Q: What does r²SCAN give for Ba2Ag2Au (Amm2)?
A: The energy above hull is 56 meV/atom, the cohesive energy is 3.08 eV/atom, the states at Fermi level is 0.52 per eV per atom, the unenhanced Sommerfeld coefficient is 6.15 mJ/(mol K²), the density is 7.34 g/cm³ and the formation energy with spin-orbit coupling is -0.431 eV/atom.